DFT results

| Compound | Symmetry | Theory | Unit cell volume [Å³] | Number of atoms in the cell |
|---|---|---|---|---|
| Sc2SiO5 | P21/c | r2SCAN | 354.9 | 32 |